Simulation summary

Task: estimate the GW (G₀W₀@r2SCAN) result for orthorhombic Au3Se2TaTe2 (space group Cmm2, orthorhombic).
Answer: calculated Eg (direct) 1.795 eV

Q: What does r2SCAN give for the (11-22) surface of BaPtTeO6 (space group P312) (ending in O over 2 O, from the bulk band edges)?
A: The CBM depth below vacuum is 3.60 eV.

Q: What does r2SCAN+rVV10 give for C13H11CdCl2NO5 (space group P21)?
A: The N 2p PDOS per atom integrated over occupied states is 3.5, the occupied N 2p band center relative to the valence band maximum is -6.71 eV, the H 1s PDOS per atom integrated over occupied states is 0.6, the occupied H 1s band center relative to the valence band maximum is -5.97 eV, the Cd 4d PDOS per atom integrated over occupied states is 10 and the occupied Cd 4d band center relative to the valence band maximum is -6.30 eV.

Q: What does r2SCAN give for ZrTi3Mo2 (space group P4/mmm)?
A: The (ρλ)_max (worst transport axis) is 15.7 ×10⁻¹⁶ Ω m².

Q: What does r2SCAN give for cubic AgAsF6 (space group Fm-3m, cubic)?
A: The splitting of the top two valence bands is 0.00 eV.

Task: estimate the r2SCAN result for SrCaPd10 (space group Pmmm).
Answer: density of states at the Fermi energy 0.88 per eV per atom

Q: What does HISS give for trigonal cesium zinc bismuth bromide CsZnBiBr6 (space group P312, trigonal) (on the lattice of CsCdBiBr6)?
A: The calculated Eg (direct) is 4.650 eV.

Q: What does r2SCAN give for monoclinic scandium iron carbide Sc2Fe17C2 (space group C2/m, monoclinic)?
A: The calculated bandgap energy is 0.00 eV.

Task: estimate the r2SCAN with HSE06 band edges result for GaAl3As4 (space group P-43m).
Answer: p-type Fermi-level pinning energy relative to the valence band maximum -0.38 eV and EC − EF at the n-type dopability limit -0.44 eV

Q: What does r2SCAN+rVV10 with HSE06 band edges give for an Ibam Ti6Ge5(010) contact on Ia-3 Gd2O3(110) (remark: this method failed a lab check: a barrier's change between two metals on one substrate; 4f levels left out)?
A: The Schottky barrier to the conduction band is 1.39 eV and the Schottky barrier to the valence band is 4.01 eV.

Task: estimate the Boltzmann equation in r2SCAN result for monoclinic GeSc4Te4 (space group C2/m, monoclinic).
Answer: off-diagonal share of the lattice thermal conductivity at room temperature from r2SCAN Boltzmann transport 2.52 % and mean fractional phonon linewidth at room temperature from r²SCAN Boltzmann transport calculations 1.18 %

Q: What does r2SCAN+rVV10 give for R-3c Al2O3(0001) on Fm-3m NaBr(110)?
A: The interface separation energy is 1.01 J/m^2, the shortest film–substrate distance is 2.29 Å and the dipole potential step across the interface is -0.28 eV.